Computed values

| formula | symmetry | functional | result |
|---|---|---|---|
| tetragonal La1 P1 Rh2 Sb1 | P4/nmm | r2SCAN | ħω_p (intraband, unscreened) 3.23 eV; lowest of the three principal unscreened plasma energies 1.99 eV; first (lowest) plasmon energy 16.71 eV; solar absorptance at zero transmittance 49 %; daylight transmission at 10 nm thickness 32 %; spectral width of the hyperbolic regime 0.00 eV |
| tetragonal TaNb$_{2}$W intermetallic | P4/mmm | r2SCAN | ħω_p (intraband, unscreened) 8.35 eV; lowest of the three principal unscreened plasma energies 8.26 eV; first (lowest) plasmon energy 14.17 eV; localised surface plasmon Q factor (−ε$_{1}$/ε$_{2}$) for 633 nm light 0.02; solar absorptance at zero transmittance 33 %; daylight transmission at 10 nm thickness 21 % |
| orthorhombic Sr$_{2}$Ir$_{3}$ intermetallic | Cmce | r2SCAN | ħω_p (intraband, unscreened) 3.83 eV; lowest of the three principal unscreened plasma energies 0.71 eV; first (lowest) plasmon energy 9.49 eV; localised surface plasmon Q factor (−ε$_{1}$/ε$_{2}$) for 633 nm light 0.02; solar absorptance at zero transmittance 46 %; daylight transmission at 10 nm thickness 28 % |
| tetragonal Ti$_{3}$Fe$_{2}$Ag intermetallic | P4/mmm | r2SCAN | ħω_p (intraband, unscreened) 3.62 eV; lowest of the three principal unscreened plasma energies 1.33 eV; first (lowest) plasmon energy 13.78 eV; localised surface plasmon Q factor (−ε$_{1}$/ε$_{2}$) for 633 nm light 0.11; solar absorptance at zero transmittance 42 %; daylight transmission at 10 nm thickness 25 % |